Calculated properties

With r2SCAN meta-GGA, we obtain for L12 Pt3Ag (Pm-3m) a volume of the conventional unit cell of 62.48 Å³ and a number of formula units Z of 1.
Calculations on monoclinic La2FeAlO6 (P21/c, No. 14) with r2SCAN+U yield a volume of the conventional unit cell (Z = 2) of 231.0 Å³ and a volume per atom of 11.55 Å³.
With revPBE, we obtain for monoclinic gold monoselenide (C2/m, No. 12) (remark: it relaxed far from the starting structure) a volume of the conventional unit cell (Z = 4) of 371.7 Å³ and a volume per atom of 46.46 Å³.
Calculations on orthorhombic Mg5AlZn2 (Amm2, No. 38) with GGA-PBE yield a volume of the conventional unit cell (Z = 2) of 311.9 Å³.
Calculations on trigonal Bi4Nb2Te5Se (P3m1, No. 156) with PBE+D3(BJ) yield a volume of the conventional unit cell of 322.3 Å³ and a number of formula units Z of 1.
With MACE-MPA-0 (machine-learned potential), we obtain for Laves phase RbBi2 a volume of the conventional unit cell of 915.0 Å³ and a number of atoms in the cell of 24.
With r2SCAN+rVV10, we obtain for tetragonal FePd2Ag (P4/mmm, No. 123) (remark: doubtful: it relaxed to a cell whose proportions differ from the given one's by over 8%) a volume of the conventional unit cell of 59.53 Å³ and a number of atoms in the cell of 4.
Calculations on monoclinic Ti8LiPtCu2 (C2/m, No. 12) with GGA-PBEsol (remark: doubtful: it relaxed to a cell whose proportions differ from the given one's by over 8%) yield a volume of the conventional unit cell of 364.3 Å³ and a number of formula units Z of 2.
With MACE-MPA-0 (machine-learned potential), we obtain for rhombohedral CaY3Al8 (R3m, No. 160) a volume of the conventional unit cell (hexagonal axes) of 738.2 Å³, a number of atoms in the cell of 36 and a volume per atom of 20.51 Å³.
Calculations on cubic HfRhP (F-43m, No. 216) with rSCAN yield a volume of the conventional unit cell of 209.4 Å³, a number of formula units Z of 4 and a volume per atom of 17.45 Å³.
With r2SCAN meta-GGA, we obtain for orthorhombic CaLa2B2N4 (Immm, No. 71) a volume of the conventional unit cell of 252.9 Å³ and a number of formula units Z of 2.
With GGA-PBEsol, we obtain for CGe2Si5 (I-42m) a volume of the conventional unit cell of 280.9 Å³, a number of atoms in the cell of 16 and a volume per atom of 17.56 Å³.